Calculated properties

Formula, Space group, Theory, Spin magnetisation [T]
Hf3Co7Ni2, R-3m, r2SCAN + SOC, 0.65
PtPd4MnP, P4/mmm, r2SCAN + SOC, 0.51